DFT results

r2SCAN+U+rVV10 shifted to the HSE06 gap gives MnSO₃·3H₂O in P2₁2₁2₁ a threshold energy for direct absorption of 1 per micrometer of 6.25 eV, a calculated absorption threshold measured from the band-gap energy of 0.19 eV, a threshold energy for direct absorption of 10 per micrometer of 6.83 eV, an α at 589 nm (direct transitions only) of 0.00 per μm and a maximum theoretical PV efficiency for a 0.5-micrometer-thick absorber (direct absorption only) of 0.0 %. r2SCAN+rVV10 with HSE06 band edges predicts that N on Se's site in Zr3Sn2Se8 in C2/m (site 4i at 0.11 0 0.4, in the growth that favours it most) has an E_f(q = 0, EF = E_VBM) of 1.26 eV and an E_f(q = -1, EF = E_VBM) of 1.26 eV. DFT-r2SCAN predicts that the (101̄) face of WMoO₄ in P1̄ has an electron work function of 4.01 eV. DFT-r2SCAN gives K₂U₃N₆ in C2/m a ΔE_hull of 47 meV/atom, an E_coh per atom of 5.54 eV atom⁻¹, a ρ of 7.01 g/cc and a formation energy E_f calculated with spin–orbit coupling (SOC) of -1.330 eV atom⁻¹. MS2 predicts that LiSr2AgP2 in Amm2 has a calculated electronic band gap of 0.77 eV. r2SCAN+rVV10 with HSE06 band edges gives Fd-3m MgRh2O4(111) on R-3m Al4C3(0001) a valence band offset (film relative to the substrate) of -1.20 eV and a conduction band offset (film relative to the substrate) of -0.221 eV. r2SCAN+rVV10 gives In(TeO₃)Cl in P2₁/c a Te 5p electron count per atom (filled states) of 1.9, a mean energy of the filled tellurium 5p states measured from the valence band edge of -4.15 eV, a Cl 3p electron count per atom (filled states) of 5.4, a mean energy of the filled chlorine 3p states measured from the valence band edge of -1.92 eV, an O 2p electron count per atom (filled states) of 5.0 and a mean energy of the filled oxygen 2p states measured from the valence band edge of -2.64 eV. r2SCAN with the coupling to phonons predicts that Hf₄TiC₅ in R3̄m has an electronic specific heat coefficient γ calculated with r2SCAN of 3.50 mJ/(mol K²).